According to the study of doping limits (r²SCAN, against HSE06's band edges), the lutetium indium oxide LuInO3 in Ibca has a VBM-referenced Fermi energy at the hole-doping limit of 0.70 eV.